formula	space group	case	method	remark	result
Pu2AsO2	#164	-	r²SCAN	-	arsenic electric field gradient (V_zz) -2.04 ×10²¹ V/m²; quadrupole asymmetry parameter for arsenic 0.39; abs(C_Q) for As 15.3 MHz; maximum arsenic nuclear quadrupole resonance (NQR) frequency 7.87 MHz; oxygen electric field gradient (V_zz) -1.40 ×10²¹ V/m²; quadrupole asymmetry parameter for oxygen 0.37
YF3	#165	(10-11) slab, top layer F, then half a plane of F, half a plane of F and Y, from the bulk band edges	HSE06	-	surface electron affinity (EA) 0.6 eV
Ag2HgGeTe2S2	#5	CB electrons	r2SCAN + spin-orbit coupling	The undoped crystal's own electrons and holes change the coefficient by 10 μV/K or more up to 10¹⁸ per cm³ at 600 K and up to 10¹⁹ at 900 K, and the second set's often at heavier doping and lower temperature too. Those values hang on the gap, and on giving electrons and holes the same relaxation time. r2SCAN usually makes a gap too narrow. HSE06 gives these bands a gap of 0.75 eV	S at carrier concentration 1e+18 cm⁻³ and T = 900 K -170 uV/K; S at carrier concentration 1e+19 cm⁻³ and T = 900 K -200 uV/K; S at carrier concentration 1e+20 cm⁻³ and T = 900 K -141 uV/K
Zr2TiRh4As4	#6	-	r²SCAN	-	free-carrier plasma frequency 1.81 eV; rms Fermi velocity ⟨v_F²⟩^(1/2) 1.68 ×10⁵ m/s; ρλ 28.6 ×10⁻¹⁶ Ω m²; smallest principal plasma frequency 1.29 eV; largest intraband plasma frequency 2.45 eV; figure of merit ρλ along the optimal transport axis 17.9 ×10⁻¹⁶ Ω m²
Sc4SbTe3	#13	-	r²SCAN	doubtful: it includes the strain energy of another functional's geometry	E − E(I4/mmm ordering) -0.909 meV per atom
NaGaP	#12	-	r²SCAN	-	effective hole mass 22° away from the [10−1] direction 0.34 m_0; hole effective mass along [010] 0.95 m_0; effective hole mass 4° away from the [101] direction 1.6 m_0
AgMo6Se6	C2/m	-	r2SCAN+rVV10	-	exfoliation energy 22.1 meV/Å²; energy of exfoliation 66 meV per atom; N(E_F) of the monolayer 0.35 per eV per atom; monolayer work function 5.54 eV; geometric thickness of one layer (without vdW radii) 5.95 Å
CaBr2·2H2O	#12	-	r2SCAN+rVV10	-	bromine electric field gradient (V_zz) 4.86 ×10²¹ V/m²; quadrupole asymmetry parameter for bromine 0.49; abs(C_Q) for Br 36.3 MHz; maximum bromine nuclear quadrupole resonance (NQR) frequency 18.8 MHz
Sc6As3SeS2	C2/m	-	r²SCAN	-	unscreened plasma energy of the conduction electrons 4.46 eV; lowest of the three principal unscreened plasma energies 4.18 eV; lowest plasmon frequency 1.44 eV; width of the transparency window above the plasmon 0.00 eV; solar absorptance of an opaque sample 56 %; daylight transmittance of a 10 nm film 53 %
TiNb3VTe4	#8	-	r²SCAN	-	ρ 7.43 g cm⁻³; energy relative to competing phases 54 meV per atom; energy of cohesion 4.72 eV per atom; DOS at E_F 0.49 per eV per atom
GaAm3O6	#36	-	r²SCAN	-	Am 5f orbital occupancy per atom 6.2; centre of gravity of the occupied Am 5f states with respect to the top of the valence band -1.00 eV; O 2p orbital occupancy per atom 4.8; centre of gravity of the occupied O 2p states with respect to the top of the valence band -4.28 eV
Y4Rh	#141	-	r²SCAN	-	yttrium electric field gradient (V_zz) -3.38 ×10²¹ V/m²; quadrupole asymmetry parameter for yttrium 0.86; rhodium electric field gradient (V_zz) -25.7 ×10²¹ V/m²; quadrupole asymmetry parameter for rhodium 0.00